First-principles data

Formula & Symmetry & Functional & Result \\
\hline
Zr2Pt2GaBi & I-42d & DFT-r2SCAN & strongest Raman line 183 cm-1; strongest Raman line percent of area 40; strongest Raman line efficiency 4400 ×10⁻⁹ per cm per sr; total Raman efficiency 11000 ×10⁻⁹ per cm per sr; mean electronic permittivity 17.70 \\
CuY$_3$SiS$_7$ & #173 & DFT-r2SCAN & strongest Raman line 401 cm-1; strongest Raman line percent of area 30; strongest Raman line efficiency 450 ×10⁻⁹ per cm per sr; total Raman efficiency 1500 ×10⁻⁹ per cm per sr; mean electronic permittivity 6.84 \\
GaAuZn$_2$Te$_4$ & #121 & r2SCAN+rVV10 and r2SCAN & strongest Raman line 140 cm-1; strongest Raman line percent of area 60; strongest Raman line efficiency 8600 ×10⁻⁹ per cm per sr; total Raman efficiency 14000 ×10⁻⁹ per cm per sr; mean electronic permittivity 10.37 \\
Mg$_3$BaGeN$_4$ & #8 & DFT-r2SCAN & strongest Raman line 739 cm-1; strongest Raman line percent of area 18; strongest Raman line efficiency 210 ×10⁻⁹ per cm per sr; total Raman efficiency 1200 ×10⁻⁹ per cm per sr; mean electronic permittivity 5.58 \\
Na$_2$GeTeO$_6$ & #163 & DFT-r2SCAN & strongest Raman line 702 cm-1; strongest Raman line percent of area 80; strongest Raman line efficiency 280 ×10⁻⁹ per cm per sr; total Raman efficiency 350 ×10⁻⁹ per cm per sr; mean electronic permittivity 3.08 \\
HgBeTe2 & I-42d & r2SCAN+rVV10 and r2SCAN & strongest Raman line 131 cm-1; strongest Raman line percent of area 56; strongest Raman line efficiency 6500 ×10⁻⁹ per cm per sr; total Raman efficiency 12000 ×10⁻⁹ per cm per sr; mean electronic permittivity 9.46 \\
Lu$_2$C$_3$N$_6$ & #155 & DFT-r2SCAN & strongest Raman line 172 cm-1; strongest Raman line percent of area 26; strongest Raman line efficiency 240 ×10⁻⁹ per cm per sr; total Raman efficiency 920 ×10⁻⁹ per cm per sr; mean electronic permittivity 3.65 \\
ABW-type AlCsSiO$_4$ & - & DFT-r2SCAN & strongest Raman line 220 cm-1; strongest Raman line percent of area 23; strongest Raman line efficiency 12 ×10⁻⁹ per cm per sr; total Raman efficiency 50 ×10⁻⁹ per cm per sr; mean electronic permittivity 2.51 \\
RbMgCO$_3$F & #189 & DFT-r2SCAN & strongest Raman line 141 cm-1; strongest Raman line percent of area 32; strongest Raman line efficiency 23 ×10⁻⁹ per cm per sr; total Raman efficiency 71 ×10⁻⁹ per cm per sr; mean electronic permittivity 2.34 \\
swedenborgite (Be$_4$NaSbO$_7$) & - & DFT-r2SCAN & strongest Raman line 770 cm-1; strongest Raman line percent of area 24; strongest Raman line efficiency 36 ×10⁻⁹ per cm per sr; total Raman efficiency 150 ×10⁻⁹ per cm per sr; mean electronic permittivity 3.12 \\
SnRh$_2$Ca & #225 & DFT-r2SCAN & strongest Raman line 142 cm-1 \\
BiRhSe & P213 & DFT-r2SCAN & strongest Raman line 189 cm-1; strongest Raman line percent of area 48; strongest Raman line efficiency 84000 ×10⁻⁹ per cm per sr; total Raman efficiency 170000 ×10⁻⁹ per cm per sr; mean electronic permittivity 27.06 \\